In6AlP2Sb5 in R3m
functional: DFT-PBEsol
unit-cell volume (hexagonal axes): 1304 Å³
number of formula units Z: 3

WAlN2 in P3m1
functional: SevenNet-0 (machine-learned potential)
unit cell volume: 46.53 Å³
number of atoms in the cell: 4

Hf3SbAs2 in P63/mmc
functional: DFT (r2SCAN)
cell volume V: 252.1 Å³
number of formula units Z: 2

Rb2CePd3F12 in R-3m
functional: DFT (r2SCAN)
unit-cell volume (hexagonal axes): 948.2 Å³
number of atoms in the cell: 54
volume per atom: 17.56 Å³

Na2LiN3O6 in Imm2
functional: DFT-PBEsol
cell volume: 292.8 Å³
number of atoms in the cell: 24

CaPr3Ni4 in P-6m2
functional: DFT (r2SCAN)
cell volume V (Z = 1): 202.3 Å³
volume per atom: 25.29 Å³

LuZnGe (lutetium zinc germanide) in P6_3/mmc
functional: DFT (r2SCAN)
unit-cell volume (12 atoms): 227.6 Å³
volume per atom: 18.97 Å³

Cu-Ni-Sn compound Cu2NiSn in P4/mmm
functional: WC
unit cell volume: 53.34 Å³
number of atoms in the cell: 4

HfTaGe (hafnium tantalum germanide) in I4/mmm
functional: DFT (r2SCAN)
cell volume: 218.7 Å³
number of atoms in the cell: 12

SrB6 (strontium hexaboride) in Pm-3m
functional: PET-MAD-S 1.6+D3(BJ) (machine-learned potential)
cell volume (Z = 1): 72.42 Å³

FePSe3 in R-3
functional: PBE+D3(BJ)
remark: doubtful
cell volume (hexagonal axes, 30 atoms): 560.3 Å³

Cd2HgMgS4 (cadmium mercury magnesium sulfide) in Pmm2
functional: DFT-PBEsol
conventional cell volume: 194.3 Å³
number of formula units Z: 1

V7Pd9 in I4/mmm
functional: MACE-MPA-0 (machine-learned potential)
unit cell volume (Z = 2): 460.7 Å³
volume per atom: 14.40 Å³

Re3SnAs3P3 in Fmm2
functional: r²SCAN+rVV10
cell volume V: 1299 Å³
number of atoms in the cell: 80

ScNpS3 (scandium neptunium sulfide) in Cmcm
functional: DFT (r2SCAN)
cell volume V: 428.0 Å³
number of formula units Z: 4
volume per atom: 21.40 Å³

Ag3InGeO5 in P21/m
functional: r²SCAN+rVV10
unit-cell volume: 526.4 Å³
number of formula units Z: 4

CaZn7Ge8Te8O48 in P312
functional: r²SCANh
cell volume V: 783.4 Å³
number of atoms in the cell: 72

LiCeF5 (lithium cerium fluoride) in I4_1/a
functional: DFT (r2SCAN)
volume of the unit cell: 1417 Å³
number of formula units Z: 16

SrCu4As2 (strontium copper arsenide) in R-3m
functional: MACE-MPA-0 (machine-learned potential)
conventional cell volume (hexagonal axes): 362.7 Å³
number of atoms in the cell: 21

CrVTe4 (chromium vanadium telluride) in P-6m2
functional: r²SCAN+rVV10
unit-cell volume: 157.4 Å³
number of formula units Z: 1
volume per atom: 26.23 Å³

Nb2W2S5TeSe2 in Pm
functional: GFN1-xTB (tight binding)
remark: doubtful: it relaxed to a cell whose proportions differ from the given one's by over 8%
cell volume: 207.3 Å³
number of formula units Z: 1

CaMgSn in P63mc
functional: DFT-PBEsol
volume of the conventional unit cell (Z = 2): 155.5 Å³
volume per atom: 25.92 Å³

BaCaS2 (barium calcium sulfide) in R-3m
functional: DFT (r2SCAN)
cell volume (hexagonal axes): 334.7 Å³
number of formula units Z: 3

Ti-Mo-Al compound Ti2MoAl5 in Pmm2
functional: MS-B86bl
unit cell volume (Z = 1): 125.9 Å³

ZrTiSe4 (zirconium titanium selenide) in P2/m
functional: rVV10
cell volume: 145.4 Å³
number of formula units Z: 1

ScAlN2 (scandium aluminum nitride) in R3m
functional: r²SCAN+rVV10
cell volume (hexagonal axes): 148.3 Å³
number of formula units Z: 3
volume per atom: 12.36 Å³

Cu8As (copper arsenide) in I4/mmm
functional: r²SCAN+rVV10
unit cell volume: 213.1 Å³
number of atoms in the cell: 18

LuAc2AlO6 (lutetium actinium aluminum oxide) in Fm-3m
functional: DFT (r2SCAN)
conventional cell volume (Z = 4): 527.6 Å³

BaTeF6 in Fm-3m
functional: DFT (r2SCAN)
volume of the unit cell: 811.8 Å³
number of atoms in the cell: 32

Gd4Hf3O12 (gadolinium hafnium oxide) in P-1
functional: DFT (r2SCAN)
cell volume V (19 atoms): 257.6 Å³

Ba2B2S5 in P1
functional: DFT-PBEsol
cell volume V (9 atoms): 247.7 Å³
volume per atom: 27.52 Å³

Nb5Si4 (niobium silicide) in P4_12_12
functional: DFT (r2SCAN)
conventional cell volume (Z = 4): 568.8 Å³
volume per atom: 15.80 Å³